DFT results

## ZnSb₂ [#14]
r2SCANh results
magnetic moment: 0.0 μB per atom

## lithium niobate-structured lithium tantalate (112̄0) with a cobalt(0001) overlayer
r2SCAN+rVV10 results
spacing: 1.51 Å

## ordered Ba₀.₇₅Ca₀.₂₅RhGeH [#123]
DFT-r2SCAN results
density: 6.09 g/cm³
cohesive energy: 4.17 eV/atom
states at Fermi level: 0.24 per eV per atom

## Zr₂CN [#51]
DFT (LDA) results
density of states within about 0.2 eV of the Fermi level: 0.376 states/eV per atom

## TiTaNb₆ [#38]
DFT-r2SCAN results
formation energy: 0.0 eV per atom

## C₂₀H₂₂N₂NiO₁₀S₂ [#2]
r2SCAN+rVV10 results
mean Bader charge (N): -1.33 e
mean Bader charge (H): 0.29 e
mean Bader charge (Ni): 1.32 e
mean Bader charge (C): 0.08 e
mean Bader charge (O): -1.34 e
mean Bader charge (S): 3.38 e

## Ti₆ON₅ [#12]
r2SCAN+DMFT at 600 K with no U on the anions, paramagnetic, from the conductivity under 0.5 eV results
plasma energy of the conductivity under 0.5 eV by DMFT: 5.81 eV

## KPtPaSe₃ [#63]
r2SCAN+rVV10 results
band centre from the valence band top (filled shells, Pa 5f): -1.69 eV
electrons per atom (filled shells, Se 4p): 4.4
band centre from the valence band top (filled shells, Se 4p): -3.54 eV

## CaAu₄Ga₂Al [#166]
DFT-r2SCAN results
volume: 19 Å³ per atom

## CaAgAs [#189], p-type carriers
HSE06 with spin–orbit coupling results
highest power factor over relaxation time (300 K): 3.7 ×10¹⁰ W/(m K² s)
highest power factor over relaxation time (600 K): 6.6 ×10¹⁰ W/(m K² s)
highest power factor over relaxation time (900 K): 10 ×10¹⁰ W/(m K² s)

## LaNiIn [#12]
DFT-r2SCAN results
field gradient Vzz (La): -4.86 ×10²¹ V/m²
field gradient's asymmetry (La): 0.83
quadrupole coupling size (La): 24.2 MHz
highest NQR line (La): 4.80 MHz
field gradient Vzz (Ni): 10.2 ×10²¹ V/m²
field gradient's asymmetry (Ni): 0.24

## BaMgPd₂Zn₂ [#164]
DFT-r2SCAN results
states at the Fermi level per eV per atom of its element (Ba 5d): 0.76
states at the Fermi level per eV per atom of its element (Pd 4d): 0.15
states at the Fermi level per eV per atom of its element (Zn 3d): 0.006

## ordered Mg₀.₅Cd₀.₅F₂ [#109]
HSE06+BSE results
binding energy of the lowest direct exciton: 1.512 eV
energy of the lowest bright exciton: 5.396 eV
refractive index at 589 nm with excitons: 1.531

## Ni(NO₃)₂·4H₂O [#2]
r2SCAN+U+rVV10 results
electron effective mass: 5.50 electron masses

## ordered Hf₀.₂₅Zr₀.₇₅Se₂ [#166]
r2SCAN+rVV10 shifted to the HSE06 gap results
refractive index at 589 nm (across c): 4.70
refractive index at 589 nm (along c): 3.52

## InS [#139], at 0.5 GPa
DFT-HSE06 results
lattice constant a: 3.971 Å
lattice constant c: 11.19 Å
density: 5.528 g/cm³
mean distance to the nearest neighbour: 2.504 Å
shortest distance from S to its first shell of neighbours: 2.504 Å
longest distance from S to its first shell of neighbours: 2.825 Å
expt.: InS (orthorhombic, Pnnm) at ambient pressure: density = 5.2 g/cm³ (298 K)

## SrFeSn(PO₄)₃ [#148]
r2SCAN+U results
log moment slope with log volume: -0.02
hydrostatic bulk modulus: 43.1 GPa

## TaO(AsO₄) [#85]
DFT-r2SCAN results
electron Frohlich coupling: 2.17
electron polaron binding: 176 meV
electron polaron mass: 1.2 m_e
hole Frohlich coupling: 5.63
mean longitudinal polar phonon: 79 meV

## La₄RhPtAu₂ [#10]
DFT-r2SCAN results
width of hyperbolic range: 0.00 eV
mean interband ε2 from 800 to 2500 nm: 29

## alpha-ScO(OH) [#62]
DFT-r2SCAN results
hole mass (along a): 1.9 m_e
hole mass (along b): 2.4 m_e
hole mass (along c): 3.0 m_e

## ordered Mg₀.₂₅Cd₀.₇₅O [#65], p-type carriers
HSE06 with spin–orbit coupling results
Seebeck coefficient at 600 K (doping 1e+18 per cm³): 772 μV/K
Seebeck coefficient at 600 K (doping 1e+19 per cm³): 574 μV/K
Seebeck coefficient at 600 K (doping 1e+20 per cm³): 377 μV/K
Seebeck coefficient at 600 K (doping 1e+21 per cm³): 189 μV/K

## CaMgGe [Pnma]
GW (G0W0 from HSE06) results
computed band gap: 0.6 eV

## Sc₂S₃ [#70], Mo_{Sc} (site 1 of 2), 1 in 16
DFT-r2SCAN results
substitution energy: 4.0 eV

## ordered Cs₀.₅Rb₀.₅PbSb [#156]
r2SCAN+rVV10 shifted to the HSE06 gap results
refractive index at 589 nm (across c): 4.12
refractive index at 589 nm (along c): 2.88